Compound & Space group & Theory & Other spins edge below the valence band top [eV] & Other spins edge above the conduction band bottom [eV] \\
\hline
KNaGdNbO5 & P4/nmm & r2SCAN & 0.58 & 0.16 \\